Calculated properties

When HfSiC2 (space group P3m1) is calculated with PBEsol, the harmonic mean of the directional hole effective masses is 0.927 m0.

When GaB2N2P (space group I-4m2) is calculated with PBE, the harmonic mean of the directional hole effective masses is 0.344 m0.

When the barium strontium hafnium oxide BaSrHf2O6 (space group P4/mmm) (+1.6% (110) biaxial strain) is calculated with PBEsol (remark: doubtful), the harmonic mean of the directional hole effective masses is 1.213 m0 and the energy relative to the unstrained structure is 7.117 meV/atom.

We ran PBEsol on hexagonal La2O2S (+1.5% (0001) biaxial strain) and found that its harmonic mean of the directional hole effective masses is 1.762 m0, its energy relative to the unstrained structure is 4.721 meV/atom and its average in-plane normal stress (+ tensile, − compressive) is 2.661 GPa.

When layered LiCoO2 (space group R-3m) (5 GPa) is calculated with PBEsol (remark: doubtful), the harmonic mean of the directional hole effective masses is 3.143 m0.

When hexagonal Gd2O3 (space group P-3m1) is calculated with PBEsol, the harmonic mean of the directional hole effective masses is 1.006 m0 and the maximum spin magnetic moment on a single atom is 6.905 μB.